B2NAs in C2/m | rev-vdW-DF2 | unit cell volume (16 atoms): 175.4 Å³
zinc sulfide in P42/mnm | r2SCAN+rVV10 | unit cell volume (Z = 4): 162.6 Å³
Y3Se2SF3 in R32 | PBEsol | unit cell volume (hexagonal axes): 467.1 Å³ | number of atoms in the cell: 27
baddeleyite titanium dioxide | optB86b-vdW+U | unit cell volume (Z = 4): 119.6 Å³
Sc3Hf3FeAs2 in P-62m | r2SCAN | unit cell volume: 177.1 Å³ | number of formula units Z: 1 | volume per atom: 19.68 Å³
SnW2Se6 in P-1 | r2SCAN+rVV10 | unit cell volume (Z = 4): 924.5 Å³ | volume per atom: 25.68 Å³
RbPaS3 in I4/mcm | r2SCAN+rVV10 | unit cell volume (Z = 4): 569.0 Å³ | volume per atom: 28.45 Å³
Al3PAs2 in P63mc | PET-MAD-S 1.6 (machine-learned potential) | unit cell volume (Z = 2): 265.6 Å³
SrCaTi2SnO8 in Cm | r2SCAN-L | unit cell volume (26 atoms): 350.9 Å³ | volume per atom: 13.50 Å³
β-indium sulfide | r2SCAN+rVV10 | unit cell volume (Z = 16): 1895 Å³
Sr3CdSb2O9 in P-3m1 | PET-OMat-S (machine-learned potential) | unit cell volume: 213.8 Å³ | number of formula units Z: 1 | volume per atom: 14.25 Å³
NbNi2 in Immm | GAM | unit cell volume (6 atoms): 79.38 Å³
CdCrF6 in R-3 | r2SCAN | unit cell volume (hexagonal axes): 319.5 Å³ | number of formula units Z: 3
MoRu3 in P63/mmc | PET-OMat-S (machine-learned potential) | unit cell volume (8 atoms): 113.9 Å³ | volume per atom: 14.23 Å³
Li3Ti2V3O10 in P-1 | HSE06 | unit cell volume (18 atoms): 183.4 Å³
BiNiTe in P213 | r2SCAN+rVV10 | unit cell volume (Z = 4): 266.3 Å³